DFT results

Hg2Zn4Se4TeS (Cm) by PBEsol -> volume of the conventional unit cell (24 atoms) 592.3 Å³
Al2B4As3P3 (Cm) by r²SCAN -> unit cell volume (24 atoms) 371.7 Å³
SnPbMg2Se4 (Pmm2) by WC -> volume of the conventional unit cell (8 atoms) 197.4 Å³
In2PAs (F-43m) by MACE-MPA-0 (machine-learned potential) -> conventional cell volume 1798 Å³, number of atoms in the cell 64, volume per atom 28.09 Å³
CuAl2 (P-3m1) by LDA -> conventional cell volume 41.62 Å³, number of atoms in the cell 3
TiK2GeSe4 (I-42m) by r2SCAN+rVV10 -> unit cell volume (Z = 2) 442.1 Å³, volume per atom 27.63 Å³
HgAgLiBr4 (I-4) by r2SCAN+SOC -> conventional cell volume 428.0 Å³, number of atoms in the cell 14, volume per atom 30.57 Å³
Ni2GeSi (P21/m) by r²SCAN -> volume of the conventional unit cell 100.9 Å³, number of formula units Z 2